Simulation summary

orthorhombic Sr2Sn (space group Pnma) was studied in r2SCAN, where its Fröhlich α (electrons) equals 0.520, its electron polaron binding energy equals 7.7 meV, its electron polaron mass equals 0.25 m_e, its Fröhlich polaron coupling constant for holes equals 0.774, its binding energy E_pol of a hole polaron equals 12 meV and its polaron effective mass mp* (holes) equals 0.46 m_e.
TmCrCl6 (space group C2) was studied in r2SCAN+U+rVV10, where its M_tot (excl. 4f) equals 3 μB per formula unit and its magnetization excluding 4f moments equals 0.17 T.
Within r2SCAN, orthorhombic LuBiO3 (space group Pnma) is found to have a first-neighbor distance r(Bi–O) of 2.18 angstrom and a first-neighbor distance r(Lu–O) of 2.23 angstrom.
Within r2SCAN, amorphous B9Fe76P15 (remark: a learned potential made the glass) is found to have a harmonic vibrational heat capacity per unit mass at 100 K of 0.242 J g⁻¹ K⁻¹, a harmonic vibrational heat capacity per unit mass at 150 K of 0.342 J g⁻¹ K⁻¹, a harmonic vibrational heat capacity per unit mass at 200 K of 0.400 J g⁻¹ K⁻¹, a harmonic vibrational heat capacity per unit mass at 250 K of 0.435 J g⁻¹ K⁻¹, a harmonic vibrational heat capacity per unit mass at 300 K of 0.457 J g⁻¹ K⁻¹ and a harmonic vibrational heat capacity per unit mass at 400 K of 0.482 J g⁻¹ K⁻¹.
Within r2SCAN+U, cubic MgMo2O4 (space group Fd-3m) (calculated at 300 K) is found to have a frequency ω at which the normalized cumulative κL of 100 nm grains reaches 50% of 93 cm⁻¹ and a frequency ω at which the normalized cumulative κL of 100 nm grains reaches 90% of 198 cm⁻¹.
orthorhombic AuP (space group Imma) was studied in HSE06 + SOC, where its S (undoped, τ ∝ 1/DOS, 900 K) equals -648 uV/K.
orthorhombic Mg3Ta2O8 (space group Cmce) was studied in r2SCAN, where its volume equals 12.0 A^3/atom.
Within r2SCAN, SrYAu2Ga2 (space group P-3m1) is found to have a Vzz(Ga) of 13.3 ×10²¹ V/m², a gallium electric field gradient (EFG) asymmetry parameter of 0.00, a magnitude of the Ga quadrupole coupling constant of 54.8 MHz and a maximum gallium nuclear quadrupole resonance (NQR) frequency of 27.4 MHz.
rhombohedral GaAl2B2As5 (space group R3m) was studied in N12, where its volume equals 18.7 A^3/atom.
Within r2SCAN, orthorhombic Ca2Fe5B4 (space group Fmmm) is found to have a calculated density of 5.04 g/cm³.
the Co2CrSi Heusler alloy(110) surface was studied in r2SCAN, where its surface energy γ equals 2.57 J/m².
Si on Zn's site in Ag2ZnSiTe4 (space group I-4) was studied in r2SCAN+rVV10 with HSE06 band edges (remark: further charges may be stable), where its (0/+2) transition level above the valence band equals 0.54 eV, its (0/+2) transition level below the conduction band equals 1.02 eV, its (-2/0) transition level above the valence band equals 1.53 eV and its (-2/0) transition level below the conduction band equals 0.03 eV.
orthorhombic LiWSbO6 (space group Pbcn) was studied in r2SCAN, where its effective hole mass parallel to a equals 3.5 m_e, its hole eff. mass (c direction) equals 8.1 m_e and its m*h,b equals 17 m_e.
Within r2SCAN+rVV10, the 121Sb Mössbauer spectrum of hexagonal Ba3Sr3Sb4As2 (space group P-62m) is found to have a δ(Sb) relative to InSb of 0.51 mm/s, a quadrupole coupling eQV_zz at the Sb site of -19.36 mm/s, a Vzz(Sb) of 44.2 ×10²¹ V/m² and an antimony electric field gradient (EFG) asymmetry parameter of 0.00.
monoclinic KAlTi2O6 (space group C2/c) was studied in HSE06, where its calculated bandgap equals 5.03 eV.
Within PET-OMat-S (machine-learned potential), GaSiP (space group R3m) is found to have a Hill-averaged shear modulus GH of 52.73 GPa, a VRH-averaged elastic modulus E of 129.7 GPa, a C11 of 154.8 GPa, a C12 of 49.10 GPa, a C13 of 33.62 GPa and a C33 of 176.9 GPa.
monoclinic Nb3TeSe5 (space group Cm) was studied in r2SCAN+D3(BJ), where its calculated density equals 6.512 g/cm³, its mean NN distance equals 2.571 angstrom, its unit-cell parameter a equals 13.88 angstrom, its b-axis lattice constant equals 3.502 angstrom, its lattice parameter c equals 8.918 angstrom and its conventional unit-cell parameter β equals 109.5 degrees.
Ga3Al5P7As (space group R3m) (+0.75% biaxial strain in the (0001) plane) was studied in MACE-MPA-0 (machine-learned potential), where its E_strain equals 1.358 meV/atom and its average in-plane stress (σxx + σyy)/2 (tensile > 0) equals 1.363 GPa.
Within r2SCAN and HSE06, GdCuO3 (space group Pnma) is found to have a wavenumber of the highest-lying longitudinal polar phonon of 673 cm⁻¹.
Within HSE06+BSE, GdOCl (space group P4/nmm) (-1.5% uniaxial strain along [001]) (remark: doubtful) is found to have a lowest direct exciton binding energy of 0.875 eV, a first bright exciton energy EX of 5.289 eV and a refractive index at λ = 589 nm from the Bethe–Salpeter equation of 2.029.
Within r2SCAN, rhombohedral Mg2Fe3Ga (space group R-3m) is found to have a net magnetic moment μ of 1.21 μB/atom.
Within LDA, Pb substituting for In in Ti5In2N3 (space group R-3m) (1 in 8) (remark: doubtful: it includes the strain energy of another functional's geometry) is found to have a substitution energy of 0.58 eV.
PrOs2 (space group Fd-3m) was studied in r2SCAN, where its Vzz(Pr) equals 0.00 ×10²¹ V/m².
Within r2SCAN with HSE06 band edges, interstitial Zn in Mg3ZnO4 (space group Pmmm) (remark: further charges may be stable) is found to have an emission linewidth at 300 K for hole capture by the +1 charge state of 0.71 eV.
Within r2SCAN, hexagonal Ta12P7 (space group P-6) is found to have an elastic constant C11 of 355 GPa, an elastic constant C12 of 167 GPa, an elastic constant C13 of 165 GPa, an elastic constant C33 of 390 GPa and an elastic constant C44 of 149 GPa.
hexagonal MnI3 (space group P63/mcm) (ferromagnetic alignment) was studied in r2SCAN+rVV10, where its volume equals 34.6 A^3/atom.
monoclinic RuSbTe (space group P21) was studied in r2SCAN shifted to the HSE06 gap, where its index of refraction for b-polarized light (589 nm) equals 5.04, its refractive index at 589 nm normal to the bc plane equals 5.00 and its RI at 589 nm (along c) equals 5.36.
Nb3IrNi2 (space group P4/mmm) was studied in PBEsol, where its formation energy per atom equals -0.27 eV atom⁻¹.
Pd2CrSe6 (space group C2/m) was studied in r2SCAN+rVV10 (remark: elastically unstable), where its elastic constant C11 equals 54.1 GPa, its elastic constant C12 equals 42.5 GPa, its elastic constant C13 equals 32.2 GPa, its elastic constant C22 equals 108 GPa, its elastic constant C23 equals 43.8 GPa and its elastic constant C33 equals 94.2 GPa.
Within r2SCAN, orthorhombic CaPdAl (space group Pbcm) is found to have a first-neighbor distance r(Pd–Al) of 2.57 angstrom and a first-neighbor distance r(Ca–Pd) of 2.96 angstrom.
A neutral Ni vacancy in Ag2NiMnO4 (space group P2/m) (Ni-rich) was studied in r2SCAN+U, where its E_f equals 4.27 eV.
Within HSE06, neutral interstitial O in tetragonal YBiO2F2 (space group P-4m2) (24 atoms/cell) is found to have a calculated largest spacing between adjacent energy levels near the Fermi level of 3.407 eV and a calculated highest occupied to lowest unoccupied eigenvalue gap of 3.407 eV.